DFT results

Calculations on Cr2InScO8 [P-3m1] with SevenNet-l3i5 (machine-learned potential) yield a unit cell volume of 207.4 Å³ and a number of atoms in the cell of 12. Calculations on CrHCl4 [C2/c] with r2SCAN+U+rVV10 yield a unit cell volume (Z = 4) of 556.3 Å³. With r²SCAN, we obtain for Sn2Zn5Pt3 [P63/mmc] a unit cell volume (20 atoms) of 338.4 Å³. Calculations on Sc3GaO6 [R3] with SevenNet-l3i5 (machine-learned potential) yield a unit cell volume (hexagonal axes, 30 atoms) of 344.1 Å³. Calculations on Pd3K2S4 [Fddd] with r2SCAN+rVV10 yield a unit cell volume of 1634 Å³ and a number of formula units Z of 8. Calculations on NbLi2F6 [P-31m] with r²SCAN yield a unit cell volume (9 atoms) of 96.17 Å³ and a volume per atom of 10.69 Å³. With r2SCAN+rVV10, we obtain for In2SiTe5 [C2] a unit cell volume of 551.8 Å³, a number of formula units Z of 2 and a volume per atom of 34.49 Å³. With GGA-PBEsol, we obtain for HfGeSi4O12 [C2] a unit cell volume (Z = 2) of 507.7 Å³. Calculations on Cu2LaGe2 [I4/mmm] with GGA-PBE yield a unit cell volume of 185.1 Å³, a number of atoms in the cell of 10 and a volume per atom of 18.51 Å³. Calculations on Mg2HgCd2S4Se [Imm2] with SevenNet-l3i5 (machine-learned potential) yield a unit cell volume of 413.6 Å³ and a number of formula units Z of 2. Calculations on Zn2RuCa2 [Immm] with r²SCAN yield a unit cell volume (Z = 2) of 215.6 Å³ and a volume per atom of 21.56 Å³. With r²SCAN, we obtain for Al3Fe4Mn [P4/mmm] a unit cell volume of 102.6 Å³ and a number of atoms in the cell of 8. Calculations on InScO3 [R3m] with GGA-PBEsol yield a unit cell volume (hexagonal axes, 15 atoms) of 191.9 Å³. With GGA-PBEsol, we obtain for MgS2 [Pa-3] a unit cell volume of 222.9 Å³ and a number of formula units Z of 4. With GGA-PBEsol, we obtain for NiCrTe2 [P-3m1] a unit cell volume (Z = 1) of 75.64 Å³. With GGA-PBEsol, we obtain for UAsSe [P4/nmm] a unit cell volume of 125.4 Å³ and a number of formula units Z of 2.